{"compound": "triclinic CuAgIn2Se2Te2", "space_group": "P1", "method": "PBEsol", "volume of the unit cell [Å³]": 226.5, "number of formula units Z": 1}
{"compound": "Bi4Sn", "space_group": "I4/mmm", "method": "PBE", "volume of the conventional unit cell [Å³]": 312.8, "number of formula units Z": 2, "volume per atom [Å³]": 31.28}
{"compound": "CaMgZnGa", "space_group": "F-43m", "method": "r2SCAN", "cell volume (Z = 4) [Å³]": 328.8, "volume per atom [Å³]": 20.55}
{"compound": "KGaTeO5", "space_group": "P-1", "method": "r2SCAN", "cell volume [Å³]": 240.0, "number of atoms in the cell": 16}
{"compound": "BaSrSc4O8", "space_group": "P-31m", "method": "LDA", "conventional cell volume (14 atoms) [Å³]": 221.1}
{"compound": "monoclinic SiGe", "space_group": "Cm", "method": "PBEsol", "conventional cell volume [Å³]": 340.3, "number of formula units Z": 8, "volume per atom [Å³]": 21.27}
{"compound": "CdSSe4", "space_group": "Pmn21", "method": "r²SCAN+D3(BJ)", "unit cell volume [Å³]": 382.0, "number of formula units Z": 2, "volume per atom [Å³]": 31.83}
{"compound": "Pt2CuAl3", "space_group": "P-3m1", "method": "PET-OMat-S (machine-learned potential)", "unit cell volume [Å³]": 85.91, "number of formula units Z": 1, "volume per atom [Å³]": 14.32}